First-principles data

Formula & Symmetry & Method & Remark & Result \\
\hline
tetragonal Ag1 Br4 Co1 Cu1 & No. 82 & DFT (r2SCAN) & - & unit cell volume 388.5 Å³; number of atoms in the cell 14 \\
tetragonal Pt8 Zr1 & No. 139 & SevenNet-0 (machine-learned potential) & - & unit cell volume (Z = 2) 290.8 Å³ \\
SnS & Pnma & DFT (PBEsol) & - & unit cell volume 187.2 Å³; number of atoms in the cell 8; volume per atom 23.40 Å³ \\
triclinic Al2 O5 Sn2 & No. 2 & r2SCAN+rVV10 & - & unit cell volume (Z = 8) 894.2 Å³; volume per atom 12.42 Å³ \\
hexagonal Ca1 Co10 Ti1 & No. 191 & DFT (PBE) & doubtful & unit cell volume 157.1 Å³; number of atoms in the cell 12; volume per atom 13.09 Å³ \\
monoclinic Hf2 Si4 Ta1 Ti1 & No. 6 & DFT (PBEsol) & - & unit cell volume 125.6 Å³; number of atoms in the cell 8 \\
tetragonal Mo5 V3 & No. 123 & OFR2 & - & unit cell volume 115.9 Å³; number of atoms in the cell 8 \\
rock-salt VC & No. 225 & DFT (PBE) & - & unit cell volume (Z = 4) 71.85 Å³ \\
hexagonal As1 Co1 Cr1 & No. 189 & DFT (r2SCAN) & - & unit cell volume 119.7 Å³; number of atoms in the cell 9; volume per atom 13.30 Å³ \\
orthorhombic C2 Ge2 Si3 Sn1 & No. 25 & GFN1-xTB (tight binding) & - & unit cell volume (8 atoms) 136.2 Å³ \\
trigonal Ga1 In1 N2 & No. 156 & DFT (PBEsol) & - & unit cell volume (4 atoms) 53.42 Å³ \\
monoclinic Gd1 O2 & No. 12 & DFT (r2SCAN) & - & unit cell volume 161.4 Å³; number of atoms in the cell 12 \\
monoclinic Hg1 Mg2 Se5 Zn2 & No. 5 & r2SCAN+rVV10 & - & unit cell volume 500.6 Å³; number of formula units Z 2; volume per atom 25.03 Å³ \\
Ti3Se3S & P63/m & r2SCAN+rVV10 & - & unit cell volume 285.6 Å³; number of atoms in the cell 14; volume per atom 20.40 Å³ \\
spinel ZnGa$_{2}$O$_{4}$ & No. 227 & DFT (PBEsol) & - & unit cell volume 581.1 Å³; number of atoms in the cell 56 \\
w-BN & - & PET-OMAD-S (machine-learned potential) & - & unit cell volume (4 atoms) 23.50 Å³ \\
tetragonal Ag1 Pd3 S4 & No. 84 & DFT (r2SCAN) & - & unit cell volume 292.8 Å³; number of formula units Z 2; volume per atom 18.30 Å³ \\
rhombohedral Ge4 Se3 Te1 & No. 160 & DFT (PBEsol) & - & unit cell volume (hexagonal axes) 627.6 Å³; number of formula units Z 3 \\
VNb2WSe8 & Pmm2 & rVV10 & - & unit cell volume (12 atoms) 266.1 Å³; volume per atom 22.18 Å³ \\
orthorhombic Gd1 Ni1 & No. 63 & DFT (r2SCAN) & - & unit cell volume (8 atoms) 163.9 Å³ \\
tetragonal Ca1 Pb1 S2 & No. 123 & DFT (PBE) & - & unit cell volume 101.2 Å³; number of atoms in the cell 4 \\
tetragonal Ba2 F6 Fe1 & No. 139 & r2SCAN+U & - & unit cell volume 276.3 Å³; number of formula units Z 2; volume per atom 15.35 Å³ \\
Ba2ScBiO6 & R-3 & hybrid DFT (HSE06) & - & unit cell volume (hexagonal axes, 30 atoms) 438.7 Å³; volume per atom 14.62 Å³ \\
rhombohedral O3 Y2 & No. 167 & DFT (PBEsol) & - & unit cell volume (hexagonal axes, Z = 6) 428.4 Å³ \\
trigonal Co5 Ge4 Ni2 & No. 156 & MACE-MPA-0 (machine-learned potential) & - & unit cell volume (Z = 1) 136.0 Å³; volume per atom 12.36 Å³ \\
tetragonal Cu5 Tl1 Zn4 & No. 123 & DFT (PBEsol) & - & unit cell volume (Z = 1) 134.4 Å³ \\
rhombohedral Al1 Ga1 O3 & No. 161 & DFT (PBE) & - & unit cell volume (hexagonal axes) 281.1 Å³; number of formula units Z 6; volume per atom 9.370 Å³ \\
monoclinic Co8 Ti1 & No. 12 & MACE-MPA-0 (machine-learned potential) & - & unit cell volume (Z = 2) 204.5 Å³ \\
hexagonal Ag1 Ga1 Li1 & No. 187 & DFT (r2SCAN) & - & unit cell volume 49.23 Å³; number of formula units Z 1 \\
hexagonal Al1 Mg9 & No. 187 & DFT (r2SCAN) & - & unit cell volume (10 atoms) 217.4 Å³ \\
rhombohedral Ga1 In3 O6 & No. 155 & DFT (PBEsol) & - & unit cell volume (hexagonal axes) 718.5 Å³; number of atoms in the cell 60; volume per atom 11.97 Å³ \\
ErNi2P2 & I4/mmm & DFT (r2SCAN) & - & unit cell volume (10 atoms) 136.5 Å³ \\